Simulation summary

Task: estimate the DFT-r2SCAN result for Sc2PdPt (Fm-3m).
Answer: unit cell volume 283.8 Å³ and number of atoms in the cell 16

Task: estimate the DFT-r2SCAN result for Heusler MnNi2Sb (Fm-3m).
Answer: unit cell volume (Z = 4) 219.4 Å³ and volume per atom 13.71 Å³

Q: What does r²SCAN+rVV10 give for Tl2Pu2TiS6 (C2/m)?
A: The unit cell volume (22 atoms) is 578.6 Å³.

Q: What does PBE+D3(BJ) give for ScSbTe3 (P3m1)?
A: The unit cell volume is 170.4 Å³ and the number of formula units Z is 1.

Task: estimate the DFT-PBEsol result for Fe3PtB2 (Fmm2).
Answer: unit cell volume (24 atoms) 231.8 Å³

Task: estimate the DFT-PBEsol result for ordered Sc0.5Ga0.5N (P3m1).
Answer: unit cell volume 51.01 Å³, number of atoms in the cell 4 and volume per atom 12.75 Å³

Task: estimate the PET-OMat-S (machine-learned potential) result for δ-AuSn (P6_3/mmc).
Answer: unit cell volume (Z = 2) 95.45 Å³

Q: What does DFT-PBEsol give for NiAl4 (R-3m)?
A: The unit cell volume (hexagonal axes) is 218.9 Å³ and the number of atoms in the cell is 15.